* LiTl(SeO₄)₂ [C2/m]: r2SCAN shifted to the HSE06 gap long-wavelength refractive index 1.86, electronic dielectric constant 3.46, refractive index at 589 nm 1.91, zero-frequency electronic birefringence Δn(0) 0.047, birefringence at a wavelength of 589 nm 0.045, Abbe value 26
* NaNO [P2₁/c]: r2SCAN shifted to the HSE06 gap long-wavelength refractive index 1.66, electronic dielectric constant 2.76, refractive index at 589 nm 1.70, zero-frequency electronic birefringence Δn(0) 0.239, birefringence at a wavelength of 589 nm 0.267, Abbe value 26
* LaCuZnP2 [P3m1]: r2SCAN shifted to the HSE06 gap long-wavelength refractive index 3.83, electronic dielectric constant 14.7, refractive index at 589 nm 4.16, zero-frequency electronic birefringence Δn(0) 0.161, birefringence at a wavelength of 589 nm 0.391, direct absorption edge (α = 1 μm⁻¹) 1.37 eV
* BaRhAsO6 [P312]: r2SCAN shifted to the HSE06 gap long-wavelength refractive index 2.29, electronic dielectric constant 5.23, refractive index at 589 nm 2.35, zero-frequency electronic birefringence Δn(0) 0.270, birefringence at a wavelength of 589 nm 1.090, direct absorption edge (α = 1 μm⁻¹) 1.88 eV
* Sr₂InRhO₅ [Cmc2₁]: r2SCAN shifted to the HSE06 gap long-wavelength refractive index 2.15, electronic dielectric constant 4.63, refractive index at 589 nm 2.25, zero-frequency electronic birefringence Δn(0) 0.181, birefringence at a wavelength of 589 nm 0.231, Abbe value 14
* SrAl₂S₄ (strontium thioaluminate) [I422]: r2SCAN shifted to the HSE06 gap long-wavelength refractive index 2.08, electronic dielectric constant 4.34, refractive index at 589 nm 2.14, zero-frequency electronic birefringence Δn(0) 0.060, birefringence at a wavelength of 589 nm 0.066, Abbe value 26
* perovskite CrPuO₃: r2SCAN+U shifted to the HSE06 gap long-wavelength refractive index 2.27, electronic dielectric constant 5.17, refractive index at 589 nm 2.37, zero-frequency electronic birefringence Δn(0) 0.031, birefringence at a wavelength of 589 nm 0.039, direct absorption edge (α = 1 μm⁻¹) 2.82 eV
* KAuPuS₃ [Cmcm]: r2SCAN+rVV10 shifted to the HSE06 gap long-wavelength refractive index 2.73, electronic dielectric constant 7.44, refractive index at 589 nm 2.92, zero-frequency electronic birefringence Δn(0) 0.708, birefringence at a wavelength of 589 nm 0.884, direct absorption edge (α = 1 μm⁻¹) 1.59 eV